crystal & symmetry & system & method & remark & result \\
\hline
tetragonal MgZrCu & I4mm & - & DFT (r2SCAN) & - & Bader volume averaged over Mg sites 7.3 Å³; Bader volume averaged over Zr sites 24.4 Å³; Bader volume averaged over Cu sites 23.9 Å³ \\
rhombohedral Ba2Pd6AlSb (11-20) surface & R-3m & 10.3 Å thick & SevenNet-0 (machine-learned potential) & doubtful: the cell's symmetry or starting geometry may have kept it from a lower structure & specific surface energy 0.66 J/m² \\
orthorhombic Mg10Si3O14(OH)4 & Pnn2 & - & r2SCAN0 & - & elastic modulus C33 308 GPa; elastic modulus C44 98.1 GPa; elastic modulus C66 98.3 GPa \\
trigonal AuAgCuIn (11-20) surface & P3m1 & 7.5 Å thick & hybrid DFT (HSE06) & - & WF 4.27 eV \\